Calculated properties

compound	space group	method	result
SmNiFeSn₂	I4̄m2	PBEsol	conventional cell volume 202.6 Å³; number of formula units Z 2
InGa₅As₃Sb₃	Cm	SCAN	conventional cell volume 636.9 Å³; number of formula units Z 2
AlNbC₂	P3m1	r²SCAN	conventional cell volume (4 atoms) 49.93 Å³
LuZr₂Co	Cmcm	PBEsol	conventional cell volume (16 atoms) 321.6 Å³; volume per atom 20.10 Å³
monazite LaPO₄	-	rVV10	conventional cell volume 315.1 Å³; number of atoms in the cell 24
Mn₂Ni₃Cu₃	R32	PET-OMat-S (machine-learned potential)	conventional cell volume (hexagonal axes) 290.1 Å³; number of formula units Z 3; volume per atom 12.09 Å³
Ti₃GaC₂ MAX phase	-	LDA	conventional cell volume (12 atoms) 142.9 Å³
MnO(SO₄)	P1̄	r²SCAN+U	conventional cell volume (Z = 2) 163.0 Å³; volume per atom 11.64 Å³
Cd3ZnTe3S	Pmm2	r²SCAN	conventional cell volume 245.7 Å³; number of formula units Z 1; volume per atom 30.71 Å³
AlVO₄	P1̄	HSE06	conventional cell volume 424.1 Å³; number of atoms in the cell 36
Fe₂W Laves phase	-	EAM (force field)	conventional cell volume 153.6 Å³; number of formula units Z 4
τ-V₂Co₂₁B₆	-	r²SCAN	conventional cell volume 1114 Å³; number of formula units Z 4
1T-TiSe2	P-3m1	r²SCAN	conventional cell volume 69.36 Å³; number of formula units Z 1
InAlBi2	P3m1	PBE	conventional cell volume (4 atoms) 145.6 Å³
CsNaLiSb	R3m	LDA	conventional cell volume (hexagonal axes, Z = 3) 421.8 Å³; volume per atom 35.15 Å³
CaPd₂Ga₂	Fddd	r²SCAN	conventional cell volume (Z = 8) 788.4 Å³
InPO₄	I4̄	r²SCAN	conventional cell volume (Z = 2) 207.7 Å³
Ac2BeO4	P21/c	r²SCAN	conventional cell volume (Z = 4) 384.4 Å³
Ba₂YO₃F	P4/nmm	r²SCAN+D3(BJ)	conventional cell volume 257.9 Å³; number of formula units Z 2
W3VO8	C2/m	WC	conventional cell volume 256.2 Å³; number of atoms in the cell 24
V₄FeGe₃	I4/mcm	MACE-MPA-0 (machine-learned potential)	conventional cell volume 427.8 Å³; number of formula units Z 4
Ag₅Zn₂F₁₂	C2/m	r²SCAN	conventional cell volume 530.5 Å³; number of atoms in the cell 38
wurtzite GaSb	P63mc	PBEsol	conventional cell volume 116.3 Å³; number of formula units Z 2; volume per atom 29.08 Å³
U₂Co₃Si₅	Ibam	r²SCAN	conventional cell volume (40 atoms) 591.2 Å³